First-principles data

According to r2SCAN meta-GGA, Li1 Se2 Y1 in Cm has a cell volume (Z = 14) of 1317 Å³.